Na₄Y₃AsS₈ (space group No. 166) / r2SCAN meta-GGA / CBM effective mass: 0.43 m_0
Cs₂B₂S₃O₁₃ (space group No. 14) / r2SCAN meta-GGA / CBM effective mass: 0.57 m_0
Sr₁₀CuRu₄O₂₀ (space group No. 87) / r2SCAN meta-GGA / CBM effective mass: 4.90 m_0
LaAuOSe (space group P21) / r2SCAN+rVV10 / CBM effective mass: 0.83 m_0
LiSrP (space group P4/nmm) / SOGGA / CBM effective mass: 0.17 m_0
Na₃La₂CeS₆ (space group No. 12) / r2SCAN+rVV10 / CBM effective mass: 0.90 m_0
CaLaSbTe (space group No. 160) / DFT (PBEsol) (remark: doubtful: the gap is so narrow that the bands may be inverted) / CBM effective mass: 0.26 m_0
ordered Mg₀.₂₅Cd₀.₂₅Zn₀.₅S (space group No. 160) / DFT (PBEsol) / CBM effective mass: 0.17 m_0
KPtO₆I (space group No. 149) / DFT-LDA / CBM effective mass: 1.51 m_0
Ba₃SrIrO₆ (space group No. 167) / r2SCAN meta-GGA / CBM effective mass: 5.10 m_0
CoCr(BO₃)₂ (space group No. 148) / r2SCAN+U / CBM effective mass: 3.00 m_0
Be3Mn4Si3O12S (space group P-43n) / r2SCAN+U / CBM effective mass: 0.47 m_0
Na₄(SeO₄)₂·3H₂O (space group No. 43) / r2SCAN meta-GGA / CBM effective mass: 0.59 m_0
ZnAlON (space group Pca21) / r2SCAN meta-GGA / CBM effective mass: 0.29 m_0
K₂AgNpCl₈ (space group No. 10) / r2SCAN+rVV10 / CBM effective mass: 1.80 m_0
NaMg2GaO4 (space group I-42m) / r2SCAN meta-GGA / CBM effective mass: 0.36 m_0